Formula	Symmetry	System	Method	Remark	Result
CaCuO2	P4/mmm	-1.5% uniaxial strain along [110]	PBEsol+DMFT	-	Sommerfeld parameter γ 3.632 mJ/(mol K²)
Co1 Fe3 S4	I4̄2m	-	PBEsol+DMFT	-	Sommerfeld parameter γ 9.104 mJ/(mol K²)
Al1 B1 Cr1	P2/m	-	PBEsol+DMFT	-	Sommerfeld parameter γ 5.304 mJ/(mol K²)
Ca1 Fe1 Ni1 Si2	I4̄m2	-1% biaxial strain in the (001) plane	PBEsol+DMFT	-	Sommerfeld parameter γ 6.480 mJ/(mol K²)
CaCoZnP	P4/nmm	-	r2SCAN	-	formation energy relative to the convex hull 140 meV atom⁻¹; cohesive energy (E_coh) 3.52 eV/atom; DOS at the Fermi level 0.44 per eV per atom; bare linear specific-heat coefficient γb 4.16 mJ/(mol K²); mass per unit volume 4.45 g/cm^3
Cu2 La1 Ni3	P6/mmm	-	r2SCAN, harmonic, at constant volume	-	harmonic heat capacity at 298 K by r2SCAN 141.6 J/(mol K)
LiScP2O7	P21	-	r2SCAN	-	heat capacity at constant volume (50 K) 21 J/(mol K); heat capacity at constant volume (100 K) 64 J/(mol K); heat capacity at constant volume (200 K) 133 J/(mol K); heat capacity at constant volume (298 K) 176 J/(mol K); heat capacity at constant volume (600 K) 235 J/(mol K); heat capacity at constant volume (1000 K) 258 J/(mol K)
B4 Ca2 Co4 N1 O1	Cmmm	+1.2% uniaxial strain along [100]	PBEsol+DMFT	-	Sommerfeld parameter γ 23.78 mJ/(mol K²)
amorphous Sc37Hf35Zr28 oxynitride with 12% N	-	-	r2SCAN+rVV10	a learned potential made the glass	vibrational entropy S_vib at 300 K 2.29 k_B per atom; zero-point energy 68.0 meV atom⁻¹
Sc4AsTe3	Cmmm	-	r2SCAN	-	formation energy relative to the convex hull 49 meV atom⁻¹; cohesive energy (E_coh) 4.62 eV/atom; DOS at the Fermi level 0.54 per eV per atom; bare linear specific-heat coefficient γb 10.24 mJ/(mol K²); mass per unit volume 5.44 g/cm^3; formation energy with SOC -1.388 eV/atom
Gd6CoTe2	P-62m	-	r2SCAN+rVV10	-	formation energy relative to the convex hull 19 meV atom⁻¹; cohesive energy (E_coh) 4.71 eV/atom; DOS at the Fermi level 0.80 per eV per atom; bare linear specific-heat coefficient γb 17.10 mJ/(mol K²); mass per unit volume 8.61 g/cm^3; formation energy with SOC -0.741 eV/atom
Ge4 Sn1 Sr2 Zn3	P4̄m2	-	r2SCAN	-	formation energy relative to the convex hull 82 meV atom⁻¹; cohesive energy (E_coh) 3.00 eV/atom; DOS at the Fermi level 0.21 per eV per atom; bare linear specific-heat coefficient γb 5.0 mJ/(mol K²); mass per unit volume 5.88 g/cm^3; formation energy with SOC -0.325 eV/atom
Al2 Cu1 Ni4	P2₁/m	-	r2SCAN	-	formation energy relative to the convex hull 72 meV atom⁻¹; cohesive energy (E_coh) 4.61 eV/atom; DOS at the Fermi level 0.54 per eV per atom; bare linear specific-heat coefficient γb 8.96 mJ/(mol K²); mass per unit volume 7.40 g/cm^3
Co1 Ru1 Sc1 Ta1	F4̄3m	-	r2SCAN	-	formation energy relative to the convex hull 55 meV atom⁻¹; cohesive energy (E_coh) 6.18 eV/atom; DOS at the Fermi level 0.33 per eV per atom; bare linear specific-heat coefficient γb 3.08 mJ/(mol K²); mass per unit volume 10.37 g/cm^3; formation energy with SOC -0.427 eV/atom
Ba1 In2 Ir2	I4/mmm	-	r2SCAN	-	formation energy relative to the convex hull 10 meV atom⁻¹; cohesive energy (E_coh) 4.61 eV/atom; DOS at the Fermi level 0.46 per eV per atom; bare linear specific-heat coefficient γb 5.45 mJ/(mol K²); mass per unit volume 10.63 g/cm^3; formation energy with SOC -0.383 eV/atom
Ca1 In2 O6 Ti1	Pc	-	PET-MAD, harmonic, at constant volume, on a structure that the potential relaxed and DFT didn't	-	lattice specific heat Cv at 298 K (harmonic phonons, ML potential) 195 J/(mol K)
Ni3 Sb3 Sr1	R3̄c	element: Sr	a learned potential, harmonic, on a structure that the potential relaxed and DFT didn't	-	edge ratio ν_high/ν_low of the lowest-lying vibrational band gap predicted by an ML potential (1 for a gapless spectrum) 1.19; vibrational zero-point energy calculated with a machine learning force field 25.3 meV atom⁻¹; MLIP vibrational entropy S_vib at 298 K 277.2 J/(mol K); Sr-projected average phonon frequency ⟨ω⟩ (ML potential) 101 cm-1; single-axis rms vibrational amplitude of strontium at 298 K with a machine learning interatomic potential 0.121 Å
CaAg2Ge	Cmc21	-	r2SCAN	-	formation energy relative to the convex hull 86 meV atom⁻¹; cohesive energy (E_coh) 3.24 eV/atom; DOS at the Fermi level 0.34 per eV per atom; bare linear specific-heat coefficient γb 3.16 mJ/(mol K²); mass per unit volume 6.61 g/cm^3
Ba2MnTiSe6	P-3m1	-	r2SCAN+rVV10	-	formation energy relative to the convex hull 33 meV atom⁻¹; cohesive energy (E_coh) 4.47 eV/atom; DOS at the Fermi level 0.10 per eV per atom; bare linear specific-heat coefficient γb 2.4 mJ/(mol K²); mass per unit volume 5.56 g/cm^3
Al₂O₃-HfO₂-SiO₂ glass (30.7 mol% Al₂O₃ and 18.3 mol% SiO₂, balance HfO₂)	-	-	r2SCAN+rVV10	a learned potential made the glass	vibrational entropy S_vib at 300 K 1.94 k_B per atom; zero-point energy 83.3 meV atom⁻¹
Ga1 V1	Cmcm	-1.5% biaxial strain in the (001) plane	PBEsol+DMFT	-	Sommerfeld parameter γ 3.026 mJ/(mol K²)
Nb2Ir2In	P4/mbm	-	PBEsol+DMFT	-	Sommerfeld parameter γ 6.705 mJ/(mol K²)
Cu3 Fe1 Zr4	P4/mmm	-	r2SCAN	-	formation energy relative to the convex hull 57 meV atom⁻¹; cohesive energy (E_coh) 5.00 eV/atom; DOS at the Fermi level 0.66 per eV per atom; bare linear specific-heat coefficient γb 12.40 mJ/(mol K²); mass per unit volume 7.39 g/cm^3
B6 Ba7 Ge1 O18	R3̄	-	r2SCAN	-	heat capacity at constant volume (50 K) 138 J/(mol K); heat capacity at constant volume (100 K) 288 J/(mol K); heat capacity at constant volume (200 K) 454 J/(mol K); heat capacity at constant volume (298 K) 550 J/(mol K); heat capacity at constant volume (600 K) 694 J/(mol K); heat capacity at constant volume (1000 K) 755 J/(mol K)
Pd3 Rh3 Ti2	Pmmm	-	r2SCAN	-	formation energy relative to the convex hull 42 meV atom⁻¹; cohesive energy (E_coh) 5.37 eV/atom; DOS at the Fermi level 0.90 per eV per atom; bare linear specific-heat coefficient γb 17.04 mJ/(mol K²); mass per unit volume 10.49 g/cm^3
Al1 Cu1 S1 Se1	I2₁2₁2₁	-	r2SCAN	-	heat capacity at constant volume (50 K) 25.6 J/(mol K); heat capacity at constant volume (100 K) 52.4 J/(mol K); heat capacity at constant volume (200 K) 79.2 J/(mol K); heat capacity at constant volume (298 K) 89.2 J/(mol K); heat capacity at constant volume (600 K) 96.8 J/(mol K); heat capacity at constant volume (1000 K) 98.8 J/(mol K)
Ga4 La2 Ni3 Ru1	P4̄m2	-	r2SCAN	-	formation energy relative to the convex hull 1 meV atom⁻¹; cohesive energy (E_coh) 4.51 eV/atom; DOS at the Fermi level 0.54 per eV per atom; bare linear specific-heat coefficient γb 12.8 mJ/(mol K²); mass per unit volume 7.85 g/cm^3
RhZn2Ge2	C2/m	-	r2SCAN	-	formation energy relative to the convex hull 158 meV atom⁻¹; cohesive energy (E_coh) 3.35 eV/atom; DOS at the Fermi level 0.28 per eV per atom; bare linear specific-heat coefficient γb 3.35 mJ/(mol K²); mass per unit volume 7.93 g/cm^3
La1 Pd2 Rh1 Sn3 Y2	Amm2	-	r2SCAN	-	formation energy relative to the convex hull 15 meV atom⁻¹; cohesive energy (E_coh) 4.93 eV/atom; DOS at the Fermi level 0.42 per eV per atom; bare linear specific-heat coefficient γb 8.91 mJ/(mol K²); mass per unit volume 8.20 g/cm^3; formation energy with SOC -0.979 eV/atom
As4 Sb1 Sn3	Cmmm	-	r2SCAN	-	formation energy relative to the convex hull 51 meV atom⁻¹; cohesive energy (E_coh) 2.98 eV/atom; DOS at the Fermi level 0.37 per eV per atom; bare linear specific-heat coefficient γb 7.04 mJ/(mol K²); mass per unit volume 6.73 g/cm^3; formation energy with SOC -0.003 eV/atom
V2WMn	F-43m	-	r2SCAN	-	formation energy relative to the convex hull 119 meV atom⁻¹; cohesive energy (E_coh) 5.17 eV/atom; DOS at the Fermi level 0.56 per eV per atom; bare linear specific-heat coefficient γb 5.28 mJ/(mol K²); mass per unit volume 10.61 g/cm^3; formation energy with SOC -0.028 eV/atom
Ag8 Au2 Pt1	Immm	-	r2SCAN	-	formation energy relative to the convex hull 78 meV atom⁻¹; cohesive energy (E_coh) 3.21 eV/atom; DOS at the Fermi level 0.28 per eV per atom; bare linear specific-heat coefficient γb 7.2 mJ/(mol K²); mass per unit volume 12.26 g/cm^3; formation energy with SOC 0.029 eV/atom